Simulation summary

Task: estimate the r²SCAN result for orthorhombic Pd$_{5}$Mn$_{4}$Mg in Pmmm.
Answer: E$_{hull}$ 11 meV/atom, cohesive energy per atom 4.08 eV atom⁻¹, total DOS at the Fermi energy 0.19 per eV per atom, unenhanced Sommerfeld coefficient γ 4.4 mJ/(mol K²) and density 8.63 g cm⁻³